Pu3Ga [Pm-3m]; SevenNet-0 (machine-learned potential) (remark: not the ground state); unit cell volume (Z = 1): 113.8 Å³
K4Mn3F12 [Cmmm]; GGA-PBE; unit cell volume (38 atoms): 598.1 Å³; volume per atom: 15.74 Å³
rhombohedral GaBe7FeB [R-3m]; GGA-PBEsol; unit cell volume (hexagonal axes, 60 atoms): 507.6 Å³
RbTlS [P3m1]; PET-OMat-S (machine-learned potential); unit cell volume: 109.6 Å³; number of formula units Z: 1